First-principles data

With PET-MAD-S 1.6 (machine-learned potential), we obtain for a (10-10) slab of hexagonal Cu3Zn in #194 (t_film = 8.8 Å) a surface energy of 1.44 J/m2.
Calculations on a (010) slab of monoclinic Ca3Ag2Ge4 in #12 (t_film = 4.4 Å) with HSE06 hybrid DFT (remark: doubtful: it includes the strain energy of another functional's geometry) yield a surface energy of 0.84 J/m2.